BaAu2SnSe3S (space group P1) was studied in r²SCAN and r²SCAN+rVV10, where its largest Pockels coefficient equals 6.39 pm/V, its largest n3r equals 123 pm/V and its largest n3r over the permittivity along the field equals 8.27 pm/V.
Li₄Ni₃Ti₃Sn₂O₁₆ (space group #1) was studied in r²SCAN+U, where its net spin moment (with spin-orbit coupling) equals 4.00 μB per formula unit.
Within r²SCAN+rVV10, LaEuI4 (space group C2/c) is found to have an energy above hull of 0.0 meV/atom, a cohesive energy of 3.83 eV/atom and a density of 5.79 g/cm³.
Ag₂ZnSnTe₂S₂ (space group #42) was studied in HSE06 with spin–orbit coupling, where its undoped conductivity over relaxation time (c, 300 K) equals 0.0099 ×10¹⁸ per Ω m s, its undoped conductivity over relaxation time (c, 600 K) equals 0.28 ×10¹⁸ per Ω m s and its undoped conductivity over relaxation time (c, 900 K) equals 0.96 ×10¹⁸ per Ω m s.